Computed values

## SrBPO5 (P3121)
r2SCAN with spin–orbit coupling results
Eg (r2SCAN+SOC): 6.28 eV

## NH4Zn4(NH3)(PO4)3 (P-1)
r2SCAN with spin–orbit coupling results
Eg (r2SCAN+SOC): 4.47 eV

## SnGe2As4 (P-42m)
r2SCAN with spin–orbit coupling results
Eg (r2SCAN+SOC): 0.24 eV

## Cs2AuPS4 (Pbcm)
r2SCAN with spin–orbit coupling results
Eg (r2SCAN+SOC): 2.29 eV

## orthorhombic Rb7K5O6 (Amm2, no. 38)
r2SCAN with spin–orbit coupling results
Eg (r2SCAN+SOC): 0.98 eV

## rhombohedral Lu2SnAt2 (R-3m, no. 166)
r2SCAN with spin–orbit coupling results
Eg (r2SCAN+SOC): 0.00 eV

## monoclinic K2SbBr5 (C2, no. 5)
r2SCAN with spin–orbit coupling results
Eg (r2SCAN+SOC): 1.84 eV

## LiBa2TcH6 (P-3m1)
r2SCAN with spin–orbit coupling results
Eg (r2SCAN+SOC): 1.68 eV